Computed values

r²SCAN gives Pd2ZrMgSb2 (#122) an ε_∞ of 19.0, a vibrational part of the static dielectric constant of 4.21, a refr. index of 4.36, a refractive index anisotropy (Δn) of 0.001, a normal-incidence reflectivity from ε_∞ of 0.393 and a high-frequency polarizability α_∞ of 26.1 Å³ per formula unit.
HSE06 predicts that HgMgS2 (#156) has a theoretical smallest direct band-gap energy E_g,dir of 1.73 eV, a theoretical electronic band gap E_g with SOC included of 1.71 eV and a theoretical lowest direct energy gap with spin–orbit effects of 1.71 eV.
r²SCAN predicts that ZrCoNi2 (P4/mmm) has a Zr magnetic moment of -0.16 μ_B, a Co magnetic moment of 0.88 μ_B and a Ni magnetic moment of 0.16 μ_B.
r²SCAN gives cubic Laves phase Co2Hf a saturation magnetization of 0.58 T and a degree of spin polarisation at the Fermi energy of 8 %.
r²SCAN+rVV10 predicts that P42/mnm IrO2(100) on Fm-3m Cu(111), fit 2 has an interfacial work of separation of 2.54 J/m^2, a shortest interatomic distance across the interface of 1.93 angstrom and a contact potential difference Φ(IrO2) − Φ(Cu) of 1.19 eV.
HSE06+D3(BJ) gives substitutional iodine on the selenium site (site 3 of 7) in W2Nb2Se7Te (#1) (1 in 14) (remark: doubtful: the cells may differ in a second way, such as a distortion that only some of them made, so their differences needn't come from the stated change) an energy of substitution of -0.03 eV.
r²SCAN gives the (100) SnZr8 surface (#139) (top layer half a layer of Zr2Sn, then 3 Zr) a change in distance of the outermost Zr atoms from the slab midplane on relaxation of -0.28 angstrom and a change in distance of the outermost Sn atoms from the slab midplane on relaxation of -0.07 angstrom.
r²SCAN predicts that Fe13La3B2 (#191) has a density of electronic states at ε_F of 0.61 per eV per atom.
r²SCAN gives GaMnCuSe3 (#9) a heat of formation of -0.68 eV/atom.
r²SCAN with HSE06 band edges predicts that substitutional selenium on the antimony site in Rh3Pa3Sb4 (#220) (in the growth that favours it most) (remark: further charges may be stable) has an energy of defect formation with the Fermi level at the gap centre of 0.65 eV.
r²SCAN+rVV10 gives the TaC (100) (Fm-3m)/PbTiO3 (100) (P4mm) interface (remark: this method failed a lab check: work of separation) an interfacial work of separation of 1.60 J/m^2.
r²SCAN predicts that GaNb8 (#69) (remark: metallic, and in good metals electrons carry most of the heat) has a B/G of 3.59, a longitudinal acoustic velocity of 5.29 km s⁻¹, a v_t of 2.39 km s⁻¹, a Debye sound velocity v_D of 2.69 km s⁻¹, a T_D of 307 K and a minimum lattice thermal conductivity of 0.82 W/m-K.
r²SCAN with HSE06's shift gives a-Si0.5B0.22Mg0.18Al0.1O1.207N0.302 (remark: a learned potential made the glass) a theoretical optical band gap (Tauc) of 5.34 eV and an optical constant n at 633 nm of 1.633.
r²SCAN+rVV10 predicts that PbErH (#187) (remark: 4f moments left out) has a magnetic moment of 0.00 μB per atom.
optB88-vdW gives Heusler SnHfNi2 a heat of formation of -0.48 eV/atom.
mBJ gives AlNaP2Se3S3 (#1) a theoretical band gap E_g of 3.08 eV.
r²SCAN predicts that Li4RuBe12Al12 (I-43m) has an rms Fermi velocity of 5.15 10⁵ m/s, an unscreened plasma frequency along a of 4.05 eV, a plasma frequency ω_p along b of 4.05 eV and an ω_p (E ∥ c) of 4.05 eV.
r²SCAN gives LiYP4O12 (lithium yttrium polyphosphate) (#15) an rms displacement u_rms of Li along [100] at T = 298 K of 0.122 angstrom, a square root of the b-axis mean-square displacement of Li at 298 K of 0.102 angstrom, a root-mean-square displacement of lithium along the c axis at 298 K of 0.116 angstrom, an rms displacement u_rms of Y along [100] at T = 298 K of 0.075 angstrom, a square root of the b-axis mean-square displacement of Y at 298 K of 0.076 angstrom and a root-mean-square displacement of yttrium along the c axis at 298 K of 0.075 angstrom.
r²SCAN+rVV10 gives ZnCoSrP (#129) a principal EFG component V_zz at the Sr site of -6.16 ×10²¹ V/m², an EFG asymmetry parameter η at the Sr site of 0.00, a Sr quadrupolar coupling magnitude of 45.4 MHz, a highest Sr NQR frequency of 7.57 MHz, a principal EFG component V_zz at the Co site of -1.54 ×10²¹ V/m² and an EFG asymmetry parameter η at the Co site of 0.00.
r²SCAN+U gives V2MgO5 (#59) a largest atom-resolved magnetic moment of 0.72 μ_B, a saturation magnetization of 0.00 T and an energetic preference for ferromagnetism over the lowest-lying alternative ordering of -7.1 meV per magnetic atom.
r²SCAN+SOC predicts that InCo2Ta2 (#127) has an orbital moment of Ta for c-axis magnetisation of -0.003 μ_B, an orbital moment of Co for c-axis magnetisation of 0.058 μ_B, a μ_orb of Ta (spins ∥ a) of 0.001 μ_B and a μ_orb of Co (spins ∥ a) of 0.064 μ_B.
r²SCAN predicts that InRhCa2Sr (#123) has an unscreened intraband plasma energy of 3.37 eV, a lowest of the three principal unscreened plasma energies of 2.95 eV, a lowest plasmon energy of 9.84 eV, a plasmonic quality factor −ε_1/ε_2 at 633 nm of 0.02, an absorptance averaged over the solar spectrum in the opaque limit of 51 % and a T_lum (film thickness 10 nm) of 42 %.
r²SCAN predicts that a neutral yttrium monovacancy in GaCu2Y2 (#12) (35-atom cell, from the pure elements) has a defect formation energy of 1.93 eV.
r²SCAN+rVV10 shifted to the HSE06 gap predicts that C15H16N2O2 (#2) has a RI (long-wavelength limit) of 1.73, an ε_∞ of 3.00, a real refractive index (589 nm) of 1.77, a birefringence Δn at long wavelengths of 0.241, a Δn(589 nm) of 0.274 and a V_d of 23.
r²SCAN+rVV10 gives PdRhBa6 (#12) an average Bader volume per Ba atom of 49.6 Å3, an average Bader volume per Rh atom of 42.9 Å3 and an average Bader volume per Pd atom of 44.0 Å3.
r²SCAN predicts that RhMoTiHf (#216) has a V/N of 16.2 A^3/atom.
PBEsol gives the (110) CrNb2Ta2N5 surface (#107) (8.6 Å film) (remark: not the ground state) a magnetic moment of 0.22 μB per atom.
HSE06 gives Ba5Sb2OSe (#123) an a of 5.168 angstrom, a lattice constant c of 12.50 angstrom, a mass per unit volume of 5.100 g/cm3 and an average nearest-neighbor distance of 3.121 angstrom.
r²SCANh gives AgCuB2S4 (#82) (-1.2% biaxial strain in the (100) plane) a V/N of 15.0 A^3/atom.
r²SCAN+rVV10 predicts that UCuCsTe4 (#11) has an electronic density of states N(E_F) with SO coupling of 0.18 per eV per atom.
r²SCAN, intrinsic part, bands filled at 300 K gives SnGaSb (#107) a collinear spin Hall conductivity from r2SCAN with spins parallel to the spin current of 196 ħ/e S/cm and a r2SCAN SHC of 207 ħ/e S/cm.
r²SCAN gives Zr3Bi4Ba8O24 (#139) an effective hole mass parallel to the ab plane of 2.1 m₀ and a c-axis hole effective mass of 5.8 m₀.